When a substitutional Mn impurity at the Nb site (Mn_Nb) in Wadsley–Roth Nb₉O₂₁(PO₄) (#82) (Wyckoff site 8g, x = 0.11, y = 0.22, z = -0.01) is calculated with r2SCAN with HSE06 band edges (remark: further charges may be stable; By its imaginary polar vibration the perfect crystal would distort at 0 K, and these numbers are for the undistorted form), the unpaired electron count at charge +2 is 0.00, the unpaired electron count at charge -1 is 3 and the unpaired electron count at charge -2 is 4.